DFT results

Task: estimate the r2SCAN meta-GGA result for Ga2Ba3N4 in No. 52 (temperature: 1000, phases: crystal).
Answer: V_cryst (AIMD, 1000 K) 18.97 Å³/atom